La2NiGa2 (C2/m, No. 12) / r²SCAN / average partial charge on lanthanum by Bader partitioning 1.31 e / average partial charge on nickel by Bader partitioning -0.89 e / average partial charge on gallium by Bader partitioning -0.86 e
K3PuO4 (Cmmm, No. 65) / r²SCAN+U / average partial charge on potassium by Bader partitioning 0.82 e / average partial charge on plutonium by Bader partitioning 2.48 e / average partial charge on oxygen by Bader partitioning -1.24 e
La5Al5Sn (P-6m2, No. 187) / r²SCAN / average partial charge on lanthanum by Bader partitioning 1.07 e / average partial charge on aluminum by Bader partitioning -0.71 e / average partial charge on tin by Bader partitioning -1.81 e
SnBi2Te (P4/nmm, No. 129) / r²SCAN+rVV10 / average partial charge on tin by Bader partitioning 0.64 e / average partial charge on bismuth by Bader partitioning 0.02 e / average partial charge on tellurium by Bader partitioning -0.67 e
Ca2PdP3 (Fmmm, No. 69) / r²SCAN / average partial charge on calcium by Bader partitioning 1.44 e / average partial charge on palladium by Bader partitioning -0.63 e / average partial charge on phosphorus by Bader partitioning -0.75 e
NiAs-type cobalt arsenide / r²SCAN / average partial charge on cobalt by Bader partitioning 0.18 e / average partial charge on arsenic by Bader partitioning -0.18 e
RbSrRhF6 (Imma, No. 74) / r²SCAN / average partial charge on rubidium by Bader partitioning 0.93 e / average partial charge on strontium by Bader partitioning 1.73 e / average partial charge on rhodium by Bader partitioning 1.66 e / average partial charge on fluorine by Bader partitioning -0.72 e
Zn2PAt (I-42d, No. 122) / r²SCAN+rVV10 / average partial charge on zinc by Bader partitioning 0.64 e / average partial charge on phosphorus by Bader partitioning -0.86 e / average partial charge on astatine by Bader partitioning -0.41 e
K2CuHCl6 (P21/c, No. 14) / r²SCAN+rVV10 / average partial charge on potassium by Bader partitioning 0.88 e / average partial charge on copper by Bader partitioning 0.99 e / average partial charge on hydrogen by Bader partitioning 0.42 e / average partial charge on chlorine by Bader partitioning -0.53 e
Hg4CdF12 (I4/mmm, No. 139) / r²SCAN / average partial charge on mercury by Bader partitioning 1.52 e / average partial charge on cadmium by Bader partitioning 1.54 e / average partial charge on fluorine by Bader partitioning -0.64 e
KAuTe3 (C2/c, No. 15) / r²SCAN+rVV10 / average partial charge on potassium by Bader partitioning 0.82 e / average partial charge on gold by Bader partitioning -0.31 e / average partial charge on tellurium by Bader partitioning -0.17 e
BaNiZn2 (Cmcm) / r²SCAN / average partial charge on barium by Bader partitioning 1.11 e / average partial charge on nickel by Bader partitioning -0.60 e / average partial charge on zinc by Bader partitioning -0.25 e